| Formula | Space group | Theory | Result | observed |
|---|---|---|---|---|
| cubic Zr₆Pd₁₆Ga₇ | Fm3̄m | r²SCAN | modulus of rigidity 59 GPa; Young modulus 158 GPa | - |
| tetragonal Zr₂SiAsTe₂ | P4̄m2 | r²SCAN | modulus of rigidity 27 GPa; Young modulus 66 GPa | - |
| EuAu2Al2 | P4/nmm | r²SCAN | modulus of rigidity 31.6 GPa; Young modulus 84.8 GPa; Poisson's coefficient ν 0.34; ρ 9.69 g/cm^3; K 88.7 GPa; universal anisotropy 0.47 | - |
| rhombohedral MgZnMn₂O₆ | R3 | r²SCAN+U | modulus of rigidity 85.5 GPa; Young modulus 222 GPa; Poisson's coefficient ν 0.30; ρ 5.05 g/cm^3; K 183 GPa; universal anisotropy 0.43 | - |
| triclinic Mg₈Ga₄TiO₁₆ | P1̄ | r²SCAN | modulus of rigidity 100 GPa; Young modulus 246 GPa | - |
| tetragonal BaMg₄Ag₄ | I4/m | r²SCAN | modulus of rigidity 14.0 GPa; Young modulus 37.9 GPa; Poisson's coefficient ν 0.35; ρ 4.91 g/cm^3; K 42.9 GPa; universal anisotropy 1.8 | - |
| hexagonal NaGaMo₃O₈ | P6₃mc | r²SCAN+U | modulus of rigidity 74 GPa; Young modulus 191 GPa | - |
| SrPb3 | Pm-3m | r²SCAN | modulus of rigidity 21.4 GPa; Young modulus 54.4 GPa; Poisson's coefficient ν 0.27; ρ 9.40 g/cm^3; K 39.8 GPa; universal anisotropy 0.07 | - |
| antifluorite K2Se | Fm-3m | r²SCAN+rVV10 | modulus of rigidity 8.6 GPa; Young modulus 22.4 GPa; Poisson's coefficient ν 0.30; ρ 2.35 g/cm^3; K 18.6 GPa; universal anisotropy 0.06 | density 2.29 g/cm³ (cubic, 298 K) |
| trigonal GaCr₃S₆ | P3m1 | r²SCAN | modulus of rigidity 41.2 GPa; Young modulus 105 GPa; Poisson's coefficient ν 0.27; ρ 3.76 g/cm^3; K 75.9 GPa; universal anisotropy 0.23 | - |
| YBiTe | I4/mmm | r²SCAN+rVV10 | modulus of rigidity 34.3 GPa; Young modulus 87.0 GPa; Poisson's coefficient ν 0.27; ρ 7.95 g/cm^3; K 62.1 GPa; universal anisotropy 1.1 | - |
| tetragonal Mn₂GaPo | P4/nmm | r²SCAN | modulus of rigidity 12 GPa; Young modulus 32 GPa | - |